{"formula": "tetradymite Bi₂Te₂S (0001) surface", "case": "slab: large", "xc": "the study of adsorption in HSE06 (starting from r²SCAN+rVV10's structures)", "adsorption energy of CO by HSE06 [eV]": 0.01}